Simulation summary

Task: estimate the PBEsol result for ScTi (space group P-6m2) (1 + 1 superlattice).
Answer: c-axis Drude plasma frequency 3.472 eV, direction-averaged resistivity scaling figure of merit (ρ_0λ) 10.83 10⁻¹⁶ Ω m², product of resistivity and electron mean free path in the ab plane 11.43 10⁻¹⁶ Ω m², ρλ figure of merit for c-axis transport 9.804 10⁻¹⁶ Ω m², VRH Poisson's ratio 0.254 and v_L (polycrystal) 6.110 km/s